{"compound": "orthorhombic Al3V12Zn", "space_group": "Pmmm", "method": "r²SCAN", "average V Bader charge [e]": 0.19, "average Zn Bader charge [e]": -1.13, "average Al Bader charge [e]": -0.40}
{"compound": "orthorhombic Ca3In2Zn9", "space_group": "Immm", "method": "r²SCAN", "average Ca Bader charge [e]": 1.37, "average Zn Bader charge [e]": -0.40, "average In Bader charge [e]": -0.23}
{"compound": "orthorhombic AlPt2RhZn2Zr3", "space_group": "Amm2", "method": "r²SCAN", "average Zr Bader charge [e]": 1.72, "average Rh Bader charge [e]": -1.99, "average Pt Bader charge [e]": -2.28, "average Zn Bader charge [e]": -0.08, "average Al Bader charge [e]": 1.57}
{"compound": "Tl2BaThBr8", "space_group": "Pmmm", "method": "r2SCAN+rVV10", "average Tl Bader charge [e]": 0.72, "average Ba Bader charge [e]": 1.58, "average Th Bader charge [e]": 2.48, "average Br Bader charge [e]": -0.69}
{"compound": "monoclinic Br6IrRh", "space_group": "C2", "method": "r2SCAN+rVV10", "average Rh Bader charge [e]": 0.70, "average Ir Bader charge [e]": 0.69, "average Br Bader charge [e]": -0.23}
{"compound": "rhombohedral Cl6RbRu", "space_group": "R-3m", "method": "r2SCAN+rVV10", "average Rb Bader charge [e]": 0.89, "average Ru Bader charge [e]": 1.58, "average Cl Bader charge [e]": -0.41}
{"compound": "SrLaIn4", "space_group": "F-43m", "method": "r²SCAN", "average Sr Bader charge [e]": 1.25, "average La Bader charge [e]": 1.22, "average In Bader charge [e]": -0.62}
{"compound": "monoclinic Ba3Ca2S6Sr", "space_group": "C2/m", "method": "r2SCAN+rVV10", "average Ba Bader charge [e]": 1.44, "average Sr Bader charge [e]": 1.52, "average Ca Bader charge [e]": 1.54, "average S Bader charge [e]": -1.49}
{"compound": "rhombohedral S2SnTi", "space_group": "R-3m", "method": "r²SCAN", "average Ti Bader charge [e]": 1.76, "average Sn Bader charge [e]": 0.41, "average S Bader charge [e]": -1.09}
{"compound": "tetragonal Ho2In8Rh", "space_group": "P4/mmm", "method": "r²SCAN", "average Ho Bader charge [e]": 1.37, "average Rh Bader charge [e]": -0.99, "average In Bader charge [e]": -0.22}
{"compound": "CaCu6Al6", "space_group": "Immm", "method": "r²SCAN", "average Ca Bader charge [e]": 1.28, "average Cu Bader charge [e]": -1.04, "average Al Bader charge [e]": 0.83}
{"compound": "orthorhombic AmCdCsPo3", "space_group": "Cmcm", "method": "r2SCAN+rVV10", "average Cs Bader charge [e]": 0.76, "average Am Bader charge [e]": 1.40, "average Cd Bader charge [e]": 0.37, "average Po Bader charge [e]": -0.84}